* In2NaF7 (Cmmm, #65): r²SCAN E_form -2.81 eV per atom
* cubic TiSrO3, conduction-band electrons: r2SCAN + SOC S (900 K, doping 1e+18 cm⁻³) -757 μV/K, S (900 K, doping 1e+19 cm⁻³) -558 μV/K, S (900 K, doping 1e+20 cm⁻³) -361 μV/K, S (900 K, doping 1e+21 cm⁻³) -174 μV/K
* PuNiAcO6 (P312, #149): r2SCAN+U electron effective mass m* 32.00 m₀
* Sr6Ge2NS (P2_1/c, #14): r2SCAN+rVV10 net magnetic moment μ 0.10 Bohr magnetons per atom
* tetragonal CuAl2(110) on rock-salt LiI(100): r2SCAN+rVV10 with HSE06 band edges (remark: this method failed a lab check: a barrier's change between two metals on one substrate) Schottky barrier to the conduction band 2.78 eV, Schottky barrier to the valence band 2.19 eV
* In2ScLa8 (Immm, #71): r²SCAN number of electrons in occupied 5s states per In atom 1.2, centre of gravity of the occupied In 5s states with respect to the Fermi energy -5.43 eV, number of electrons in occupied 5p states per In atom 2.1, centre of gravity of the occupied In 5p states with respect to the Fermi energy -1.45 eV
* CoSn-type PbRh: r²SCAN elastic stiffness C11 206 GPa, elastic stiffness C12 96.6 GPa, elastic stiffness C13 74.1 GPa, elastic stiffness C33 226 GPa, elastic stiffness C44 49.1 GPa
* ZnIr2V (P4/mmm, #123), biaxial ε∥ = +2%, (001) plane: HSE06 (remark: without LO-TO splitting) highest phonon wavenumber at q = 0 (without LO–TO splitting) 294 cm^-1
* BaSiO3 (P212121), Fe on Si's site: r2SCAN with HSE06 band edges (-2/-1) level relative to the valence band maximum 5.11 eV, (-2/-1) level's depth below the conduction band minimum 1.27 eV, (-3/-2) level relative to the valence band maximum 6.22 eV
* CdIn2Se4 (P-42m): r2SCAN and r2SCAN+rVV10 static dielectric constant κ 10.3
* CrBeKO3 (P2_1/m, #11): HSE06 magnitude of the largest Cr magnetic moment within atomic spheres 2.42 Bohr magnetons
* Cu2TlRb3F9 (P-3m1, #164): r²SCAN net magnetic moment μ 0.00 Bohr magnetons per atom
* TaRbSBr4 (C2, #5): r2SCAN+rVV10 E_form -1.34 eV per atom
* La4YS4 (I4/m): r2SCAN+rVV10 (remark: metallic, and in good metals electrons carry most of the heat) Pugh's ratio B/G 1.95, longitudinal speed of sound 4.81 km s⁻¹, sound velocity vT (shear mode) 2.65 km s⁻¹, Debye velocity 2.96 km s⁻¹, Debye temperature TD 295 K, amorphous limit of the lattice thermal conductivity 0.63 W/m·K
* N in place of Si at the interface of NiSi(001) on Si(001), 1.12×10¹⁴ per cm²: r²SCAN (remark: another sort of site lies lower; a nearly equal site gives another shift; an idealized interface; this method failed its lab check) change in n-type Schottky barrier height (doped − undoped) -0.09 eV
* V4NbTa3O20 (Pm, #6): r2SCAN+rVV10 net magnetic moment μ 0.00 Bohr magnetons per atom
* La2Y2CBi2 (I4/mmm): r2SCAN+rVV10 EFG Vzz (La) -12.8 ×10²¹ V/m², EFG asymmetry parameter η at the La site 0.00, magnitude of CQ(La) 63.9 MHz, highest nuclear quadrupole resonance frequency of lanthanum 13.7 MHz, EFG Vzz (Y) -23.8 ×10²¹ V/m², EFG asymmetry parameter η at the Y site 0.08
* Sc2O5Se (P2_1/c, #14), hole-type charge carriers: r2SCAN + SOC (remark: The holes are so heavy that they may hop rather than move in bands, which the calculation assumes) max. power factor/τ (T = 300 K) 5.7 ×10¹⁰ W/(m K² s), max. power factor/τ (T = 600 K) 10 ×10¹⁰ W/(m K² s), max. power factor/τ (T = 900 K) 12 ×10¹⁰ W/(m K² s)
* LaBaAsO (Pmc2_1, #26): r2SCAN+rVV10 convex hull distance ΔE_hull 129 meV per atom, cohesive energy 5.40 eV per atom, D_calc 5.16 g/cm3
* Ga4Sr3Si2 (C2/m, #12): r²SCAN λ at the reflectance dip 440 nm, reflectance R(λ_dip) 41 %
* CoAlSi (F-43m): r²SCAN (remark: metallic, and in good metals electrons carry most of the heat) electron thermal conductivity ke at room temperature (WF law) 41 W/m·K, Pugh's ratio B/G 2.59, longitudinal speed of sound 7.19 km s⁻¹, sound velocity vT (shear mode) 3.63 km s⁻¹, Debye velocity 4.07 km s⁻¹, Debye temperature TD 509 K, amorphous limit of the lattice thermal conductivity 1.4 W/m·K
* Zn3LiKO4 (Cm, #8), biaxial ε∥ = +1%, (001) plane: LDA (remark: doubtful: the differences between the cells may be largely numerical noise or rounding) electron effective mass m* 0.29 m₀
* Zn7Pd2Zr3 (R-3m, #166): r²SCAN g(EF) 0.54 per eV per atom
* Sr3P14 (P2_1/c, #14), Si incorporated on the P sublattice (Si_P), atomic position 4e: 0.38, 0.71, 0.73: r2SCAN with HSE06 band edges (remark: further charges may be stable) luminescence band width at room temperature for capture of an electron by the defect with charge 0 0.42 eV